Simulation summary

r2SCAN+D3(BJ) predicts that Ti2Zn [#194] (remark: doubtful: a missing or small moment may come from starting with too little spin, or none) has a unit cell volume (6 atoms) of 93.62 Å³.
r2SCAN+rVV10 predicts that Ga2GeTe [P-4m2] has a unit cell volume of 104.4 Å³ and a number of atoms in the cell of 4.